DFT results

## Mg2RhAu in P4/mmm, no. 123
optB88-vdW results
DOS within ~0.4 eV of E_F: 0.289 states/eV per atom

## Ca2Ni3As4 in P4mm, no. 99, point defect Ge_As (5-fold site), 1 out of 16
GGA-PBEsol results
DOS within ~0.4 eV of E_F: 0.540 states/eV per atom

## EuGe2-type CaSi2
LAK results
DOS within ~0.4 eV of E_F: 0.140 states/eV per atom

## Cs4CrSiBr12 in R-3m, no. 166
HSE results
DOS within ~0.4 eV of E_F: 0.574 states/eV per atom
spin polarization near the Fermi level: 36.72 %
maximum spin magnetic moment on a single atom: 2.851 Bohr magnetons

## Zr2Ti3NbN6 in Pmm2, no. 25
GGA-PBEsol results
DOS within ~0.4 eV of E_F: 0.410 states/eV per atom

## Sc2ZnAl3 in P63/mmc, no. 194, point defect Sn_Zn, 1 out of 6
SG4 results
DOS within ~0.4 eV of E_F: 0.662 states/eV per atom

## 4Ha-NbSe2, point defect O_Se (site 3 of 4), 1 out of 24
r2SCAN-L results
DOS within ~0.4 eV of E_F: 0.738 states/eV per atom

## La6Sn3O2 in I4/mmm
HSE results
DOS within ~0.4 eV of E_F: 0.399 states/eV per atom